Compound; Space group; Theory; Magnetic moment [μB/atom]
strontium gallium iridium oxide Sr₂GaIrO₆; #14; r²SCAN; 0.00
Fe1 Mn2 Nb1 Zn1 Zr1; #12; r²SCAN; 0.00
Sc-Mg compound Sc₂Mg₇; #162; r²SCAN; 0.00
potassium scandium neptunium telluride K₂ScNpTe₄; #10; r²SCAN+rVV10; 0.00
Cs2KZnF6; Fm-3m; r²SCAN; 0.10
rubidium iron oxide Rb₂FeO₄; #62; r²SCAN+U; 0.00
potassium silver iron chloride K₃Ag₂FeCl₉; #12; r²SCAN+U+rVV10; 0.27
calcium protactinium nitride Ca₃PaN₄; #13; r²SCAN; 0.12